Crystal  Symmetry  Method  Remark  Result
CrVZrN3  P3m1  WC  another spin order may be lower  magnetic moment 2.28 μB per formula unit
Sc5Co4Ga  P4/mmm  DFT (LDA)  -  total magnetic moment 0.00 μB/formula unit
CdMnSe2  P3m1  DFT-PBE  other calculations of this phase find no net moment  magnetic moment per formula unit 5.0 μB
Sr4V6O13  I-43m  DFT (r2SCAN)  another spin order may be lower  net moment 12.01 μB/formula unit
LiNd4AlO8  Cmmm  DFT (r2SCAN)  4f moments left out  magnetic moment 0.00 μB/formula unit
CsPt5Ga8  P4/mbm  DFT (r2SCAN)  -  total spin moment 0.00 μB per formula unit
Ca2Ni16Ga  R3m  DFT (r2SCAN)  -  total magnetic moment 8.18 μB per formula unit
CuFe6Cr2Te6  P-1  DFT (r2SCAN)  -  total magnetic moment 24.20 μB per formula unit